WSi2 (101) [I4/mmm]/ZnGeP2 (110) [I-42d] junction by r²SCAN+rVV10 => shortest distance across 2.25 Å, interface dipole 0.424 eV
RuB2 (001) [Pmmn]/Ga2O3 (100) [C2/m] junction by r²SCAN+rVV10 => shortest distance across 2.13 Å, interface dipole -0.641 eV
I41md NbAs(101) on Pnma LaYO3(001) by r²SCAN+rVV10 => shortest distance across 2.00 Å, interface dipole 1.88 eV
Sc3InN (100) [Pm-3m]/KZnF3 (100) [Pm-3m] junction by r²SCAN+rVV10 => shortest distance across 2.03 Å, interface dipole 0.67 eV